Computed values

SrCdGe (Pnma), holes by r2SCAN+SOC (remark: The undoped crystal's own electrons and holes change the coefficient by 10 μV/K or more up to 10²⁰ per cm³ at 300 K, up to 10²⁰ at 600 K and up to 10²¹ at 900 K, and the second set's often at heavier doping and lower temperature too. Those values, of which some even have their sign reversed, hang on the overlap, and on giving electrons and holes the same relaxation time. r2SCAN can close a real gap. HSE06 gives these bands no gap) → maximum PF/τ at 300 K 2.8 ×10¹⁰ W/(m K² s), maximum PF/τ at 600 K 8.2 ×10¹⁰ W/(m K² s), maximum PF/τ at 900 K 15 ×10¹⁰ W/(m K² s)